DFT results

Cu2GeS3 (Imm2)
functional: r2SCAN, harmonic
softest optical mode frequency at the Γ point (r2SCAN, negative for an unstable mode): 69 1/cm
highest optical phonon frequency at the Gamma point calculated with r2SCAN without LO/TO splitting: 397 1/cm
ω_min at cell-doubling q-points (r2SCAN, negative if imaginary): 55 1/cm
highest r2SCAN phonon frequency: 408 1/cm
r²SCAN mean phonon frequency: 206 1/cm
edge wavenumber ratio ν_high/ν_low for the first gap in the r2SCAN lattice vibration spectrum (1 in the absence of a gap): 1.29

NbPd (P4/nmm)
functional: PBEsol
atomic volume: 16 Å³/atom

Ga2NdSb (P4/mmm)
functional: r²SCAN
heat of formation: -0.6 eV per atom

I4/mmm La2O2Te(102) on P-43m Cu3NbSe4(100)
functional: r2SCAN+rVV10
shortest distance across the interface: 2.52 Å

MoSe1.943O0.057 (R3m), random solid solution
functional: HSE06
calculated band gap with SOC: 1.42 eV
calculated smallest valence-to-conduction band separation at the same k-point: 1.91 eV
calculated Eg bowing factor: 0.25 eV

Ca2Pd4InSb3 (P-4m2)
functional: r²SCAN
C11: 110 GPa
C12: 55.9 GPa
C13: 80.6 GPa
C33: 128 GPa
C44: 15.3 GPa
C66: 21.8 GPa

Mg6GaSn5 (P2/m)
functional: r²SCAN
heat of formation: -0.1 eV per atom

F6IrK (R-3)
functional: r²SCAN
E_hull: 0.0 meV atom⁻¹
cohesive energy (E_coh): 3.80 eV per atom
density ρ: 4.91 g cm⁻³
ΔHf (incl. SOC): -2.165 eV per atom